First-principles data

ZrHf2Mo [P4/mmm], on the lattice of ZrTi2Mo by LAK → calculated energy band gap 0.0 eV
YbBr2 [Pnnm], (001) surface, 10.6 Å film by SCAN+rVV10 (remark: 4f levels left out) → calculated energy band gap 4.8 eV
Sr2Ti2O5 [Cc] by HSE → calculated energy band gap 1.3 eV
Sr4CuAuBi2 [P4/mmm] by optB88-vdW (remark: doubtful: the gap is so narrow that the bands may be crossed or inverted) → calculated energy band gap 0.1 eV
GdDyS2Cl2 [Pmm2] by HSE (remark: 4f levels left out) → calculated energy band gap 3.8 eV
Mn7(HPO4)4(PO4)2 [P-1] by HSE → calculated energy band gap 4.8 eV
Co2PtPd [P4/mmm] by PBEsol+DMFT → calculated energy band gap 0.0 eV
C10H7I2NO3S [P-1] by DD-RSH-CAM → calculated energy band gap 4.9 eV
V2Re [I4/mmm] by r²SCAN → calculated energy band gap 0.0 eV
Ca7LaZn2 [Amm2] by r²SCAN → calculated energy band gap 0.0 eV
NS [P21/c] by HSE06+D3(BJ) → calculated energy band gap 3.6 eV
KLaI4 [P2/m] by HSE → calculated energy band gap 3.4 eV
SrGeF [R-3m] by r²SCAN+rVV10 → calculated energy band gap 0.8 eV
Ba2HgCrO6 [P-1] by r²SCAN → calculated energy band gap 1.7 eV
Y3Zn4Si2 [C2/m] by r²SCAN → calculated energy band gap 0.0 eV
HgxZn1−xTe (x = 0.114) [F-43m], random-alloy phase by HSE → calculated energy band gap 2.0 eV
RaSr2Te3 [P-3m1] by HSE → calculated energy band gap 2.4 eV
K2ZnCdAs2 [P-4m2] by DFT-LDA → calculated energy band gap 0.0 eV
(1 1 0)-oriented KCuH2 surface [C2/m], 8.3 Å slab by HISS → calculated energy band gap 3.1 eV
Co2RuInC [P4/mmm] by r²SCAN → calculated energy band gap 0.0 eV
KCdIrH6 [F-43m] by DSH → calculated energy band gap 5.4 eV
BaInP [P6_3/mmc], in the unit cell of BaAgP by HSE → calculated energy band gap 0.0 eV
TiCoNiAl [Pmmm] by HISS → calculated energy band gap 0.0 eV
TiTaAl6 [P4/mmm] by r²SCAN → calculated energy band gap 0.0 eV
Cs2YScO4 [P-3m1] by HSE → calculated energy band gap 4.0 eV
C6H5FN2 [P-1], at 4.5 GPa by HSE06+D3(BJ) → calculated energy band gap 4.2 eV
RhBi3Te [P2_1/m] by HSE → calculated energy band gap 0.0 eV
Cs2Hg6S7 [P4_2nm] by HSE → calculated energy band gap 1.5 eV; vs measured: band gap 1.65 eV
TiPdAuAl [F-43m] by HSE → calculated energy band gap 0.0 eV
cotunnite-type PbF2 by r²SCAN → calculated energy band gap 4.8 eV; vs measured: PbF2 (cubic, Fm-3m): band gap 5.0 eV
CsPbBiCl6 [P312] by HSE → calculated energy band gap 4.5 eV
RbScTe2 [R-3m] by HSE → calculated energy band gap 1.7 eV